Calculated properties

Ta4NbRu (No. 123) by r2SCAN → energy above hull 26 meV/atom, cohesive energy 7.64 eV/atom, states at Fermi level 0.69 per eV per atom, unenhanced Sommerfeld coefficient 9.78 mJ/(mol K²), density 14.8 g/cm³, formation energy with spin-orbit coupling -0.220 eV/atom
Nb2Ni (No. 140) by r2SCAN → energy above hull 0.0 meV/atom, cohesive energy 6.01 eV/atom, states at Fermi level 1.18 per eV per atom, unenhanced Sommerfeld coefficient 8.34 mJ/(mol K²), density 8.69 g/cm³